compound; space group; method; result
La6RhAu2; P2_1/c, #14; DFT (r2SCAN); "unit cell volume 581.4 Å³; number of formula units Z 2"
LiMgAgIn; F-43m, #216; DFT (r2SCAN); "unit cell volume 292.2 Å³; number of atoms in the cell 16"
MgAu2SiSe4; I-42m; CAM-B3LYP; "unit cell volume 401.1 Å³; number of atoms in the cell 16"
Ti2Si3S; Cmcm, #63; DFT (r2SCAN); "unit cell volume 349.7 Å³; number of atoms in the cell 24; volume per atom 14.57 Å³"